Computed values

Formula  Space group  Functional  Remark  Result
ZrNbN2  P-3m1  DFT (r2SCAN)  -  volume of the unit cell (Z = 3) 136.5 Å³
MoAg3  Pmmm  DFT-PBEsol  -  volume of the unit cell 64.99 Å³; number of atoms in the cell 4
Zr4Co2In4Sn  P2/m  DFT (r2SCAN)  -  volume of the unit cell 223.4 Å³; number of atoms in the cell 11
Cs2SnCl4IBr  I4mm  LAK  -  volume of the unit cell 622.3 Å³; number of formula units Z 2; volume per atom 34.57 Å³
Hg3Tl4  I-43d  r2SCAN+rVV10  -  volume of the unit cell 787.1 Å³; number of atoms in the cell 28
PbUO2(SeO3)2  Pmc2_1  DFT (r2SCAN)  -  volume of the unit cell 811.7 Å³; number of formula units Z 4
GaSnO(BO3)  Pbcn  r2SCAN+rVV10  -  volume of the unit cell (Z = 8) 651.8 Å³
Li3Ni2Al3O8  C2/m  r2SCAN+U  -  volume of the unit cell 264.6 Å³; number of atoms in the cell 32
PtRuGeSi  Pm  SevenNet-0 (machine-learned potential)  doubtful: it relaxed to a cell whose proportions differ from the given one's by over 8%  volume of the unit cell (Z = 2) 123.8 Å³
Cr2Mn3H5  C2/m  DFT (r2SCAN)  -  volume of the unit cell (Z = 2) 142.6 Å³; volume per atom 7.130 Å³
ZnVN2  R-3m  DFT-PBEsol  -  volume of the unit cell (hexagonal axes, 12 atoms) 109.3 Å³; volume per atom 9.106 Å³
TiIn  P4/mmm  DFT (r2SCAN)  -  volume of the unit cell 38.70 Å³; number of formula units Z 1; volume per atom 19.35 Å³
Li2ZnSiS4  I-4  DFT-PBEsol  -  volume of the unit cell (16 atoms) 304.9 Å³
SrLaAu2Sb2  P-3m1  PET-MAD-S 1.6 (machine-learned potential)  -  volume of the unit cell (6 atoms) 165.7 Å³; volume per atom 27.62 Å³
Pt4CuSb3  P6/mmm  r2SCAN+rVV10  -  volume of the unit cell 483.8 Å³; number of formula units Z 3
mawbyite (PbFe2(AsO4)2(OH)2)  -  r2SCAN+U  -  volume of the unit cell 395.1 Å³; number of formula units Z 2
In2GaAl2As5  I-4m2  DFT (r2SCAN)  -  volume of the unit cell 499.2 Å³; number of formula units Z 2
KCu4P3  R-3m  DFT-PBEsol  -  volume of the unit cell (hexagonal axes) 405.1 Å³; number of formula units Z 3; volume per atom 16.88 Å³
SiGe  P3m1  DFT (r2SCAN)  -  volume of the unit cell 170.5 Å³; number of atoms in the cell 8; volume per atom 21.31 Å³
BaCu2In2Se5  P222_1  HSEsol  -  volume of the unit cell (Z = 2) 502.0 Å³; volume per atom 25.10 Å³
K2SnSe2  P2_1/c  r2SCAN+rVV10  -  volume of the unit cell (20 atoms) 676.2 Å³; volume per atom 33.81 Å³
BaMgSbAs  Imm2  r2SCAN+rVV10  -  volume of the unit cell (16 atoms) 467.4 Å³
In3GaSb4  P-43m  DFT (r2SCAN)  -  volume of the unit cell (8 atoms) 268.7 Å³
chalcopyrite lithium aluminum telluride  -  hybrid DFT (HSE06)  -  volume of the unit cell (16 atoms) 480.0 Å³; volume per atom 30.00 Å³
Mg2Ag6Zn3  C2/m  DFT (r2SCAN)  -  volume of the unit cell (22 atoms) 372.0 Å³
SrFeO2  Cmcm  DFT (r2SCAN)  -  volume of the unit cell 239.3 Å³; number of formula units Z 4; volume per atom 14.96 Å³
CrRhF6  R-3  r2SCAN+U  -  volume of the unit cell (hexagonal axes) 279.1 Å³; number of formula units Z 3
litharge (lead monoxide)  -  HSE06+D3  -  volume of the unit cell 76.48 Å³; number of formula units Z 2; volume per atom 19.12 Å³
BaPdNiAl5  Imm2  DFT-PBEsol  -  volume of the unit cell (Z = 2) 298.9 Å³; volume per atom 18.68 Å³
Ni8B2As  C2/m  DFT (r2SCAN)  -  volume of the unit cell 219.8 Å³; number of formula units Z 2; volume per atom 9.990 Å³
Cs4BiSb3N4  Cm  hybrid DFT (HSE06)  doubtful: it relaxed to a cell whose proportions differ from the given one's by over 8%  volume of the unit cell (Z = 2) 999.0 Å³
HfCoGe2Si2  R3m  DFT-PBE  -  volume of the unit cell (hexagonal axes) 295.3 Å³; number of formula units Z 3; volume per atom 16.40 Å³